1. Fe2Al3Si (space group Fd-3m), Ga substituting for Fe, 1 in 8: r²SCAN+rVV10 (remark: doubtful: the average over energy may be far from the value at the Fermi level itself, and can even change the other way) DOS within ~0.4 eV of EF 0.494 states/eV per atom
2. hafnium digermanide (space group C2/c, #15), Zr-on-Hf substitution, 1 of 10 replaced: optB86b-vdW DOS within ~0.4 eV of EF 0.291 states/eV per atom
3. InGeGaTe3 (space group P3m1), Zn substituting for Ga, 1 in 4: LDA DOS within ~0.4 eV of EF 0.372 states/eV per atom
4. Zr2ZnIn (space group P4/mmm): LDA DOS within ~0.4 eV of EF 0.830 states/eV per atom
5. Ti8Pb3Ge (space group Imm2, #44): r²SCAN DOS within ~0.4 eV of EF 0.890 states/eV per atom, alloy formation enthalpy from the P63/mmc parent compounds Ti2Ge and Ti2Pb 15.33 meV atom⁻¹
6. Nb2Ni (space group Fmmm, #69), ordered, space group Fmmm: r²SCAN+rVV10 DOS within ~0.4 eV of EF 0.823 states/eV per atom
7. L12 Pt3Sn (space group Pm-3m, #221), Au-on-Pt substitution, dopant: Au, 16.7%: GGA-PBEsol DOS within ~0.4 eV of EF 0.453 states/eV per atom
8. Ag2GeTe3 (space group Cm, #8): WC DOS within ~0.4 eV of EF 0.293 states/eV per atom